DFT results

We ran GFN1-xTB (tight binding) on diamond cubic Si (Fd-3m) and found that its unit cell volume (8 atoms) is 175.9 Å³.